DFT results

According to r2SCAN with HSE06 band edges, Sb on GaN(000-1) (remark: this method failed its lab check) has a φBn of 0.70 eV and a φBp of 2.46 eV.
According to r2SCAN+rVV10 with HSE06 band edges, Pnma TiSi(210) on R-3c TeO3(01-12) (remark: this method failed a lab check: a barrier's change between two metals on one substrate) has a φBn of -0.32 eV and a φBp of 3.47 eV.